Calculated properties

r2SCAN meta-GGA run on Mn3Fe2Si3 in P63/mcm, no. 193 finished: lead of the best altermagnetic order over the best other = -270.6 meV per magnetic atom